Calculated properties

LDA run on Sc₅PSe₄ (I4/m) (remark: doubtful: it includes the strain energy of another functional's geometry) finished: heat of formation = -1.8 eV atom⁻¹
HSE06+SOC run on PbSb2O6 (P-31m), electrons finished: S (900 K, doping 1e+18 cm⁻³) = -524 μV K⁻¹, S (900 K, doping 1e+19 cm⁻³) = -328 μV K⁻¹, S (900 K, doping 1e+20 cm⁻³) = -149 μV K⁻¹
r²SCAN run on C54 TiSi₂ (Fddd), In at infinite dilution (remark: it replaces Si; with a chemical potential of 0.0 eV for the replaced atom) finished: solution energy E_sol (elemental solute reference) = 1.76 eV
HSE06 run on CaFeTeO₆ (C2) finished: theoretical band gap = 2.1 eV
r²SCAN run on Sc2Mg5Zr (Amm2) finished: magnetic transition temperature (MFA) = 105 K, Curie-Weiss temperature θCW = 46 K
HSEsol run on Al₃Se₂S₂ (C2/m) finished: D(E) averaged from about 0.4 eV below to about 0.4 eV above EF = 0.177 states/eV per atom
HSE06 run on Sn₂VF₆ (C2/c) finished: theoretical band gap = 2.6 eV
HSE06 run on CuAu₂AsSe₄ (I4̄2m) finished: V/N = 24 Å³/atom